First-principles data

According to r²SCAN, Ti2Rh2Sn (P4/mbm, tetragonal) has a principal component of the electric field gradient at the tin site of 8.86 ×10²¹ V/m² and an asymmetry parameter η of the Sn EFG tensor of 0.00.
According to HSE, positive charge carriers (holes) in RbSmO2 (R-3m, rhombohedral) has a thermopower at 600 K for a doping level of 1e+18 cm⁻³ of 872 μV K⁻¹, a thermopower at 600 K for a doping level of 1e+19 cm⁻³ of 674 μV K⁻¹, a thermopower at 600 K for a doping level of 1e+20 cm⁻³ of 476 μV K⁻¹ and a thermopower at 600 K for a doping level of 1e+21 cm⁻³ of 280 μV K⁻¹.
Experiment gives Ga2Te3 (F-43m) a thermal conductivity of 0.013 W/(cm K), or 1.3 W/(m K). At the Boltzmann equation in the hybrid HSE06 level, digallium tritelluride (Cc, monoclinic) shows a relative weight of the Wigner coherence term in κ_lat at room temperature (BTE with the HSE06 hybrid functional) of 1.97 %, a lattice thermal conductivity anisotropy ratio κ_max/κ_min at room temperature (BTE, HSE06) of 1.45, a min. principal κ_L (300 K, BTE, HSE06) of 2.45 W m⁻¹ K⁻¹, a mean ratio of phonon linewidth to phonon frequency at room temperature from the Boltzmann equation with HSE06 force constants of 1.19 % and a κ_l,avg (HSE06, T = 300 K) of 2.97 W m⁻¹ K⁻¹.
According to r²SCAN, InNb3O9 (P2_1, monoclinic) has a heat of formation of -2.66 eV atom⁻¹.